Simulation summary

formula; space group; system; method; remark; q_min (most negative stable charge) [e]
periclase (MgO); -; B_Mg-Sc_Mg; HSE06; "B_Mg–Sc_Mg(-2) has rearranged away from the named sites; shallow levels aren't counted"; -2
InGaZnO4 (indium gallium zinc oxide); P2/m; N_O, ordered alloy structure; HSE06; shallow levels aren't counted; -1
α-quartz GeO2; P3_121; N_O; HSE06; shallow levels aren't counted; -1
HfO2 (hafnium oxide); Pca2_1; Si_Hf-Y_Hf; HSE06; shallow levels aren't counted; -3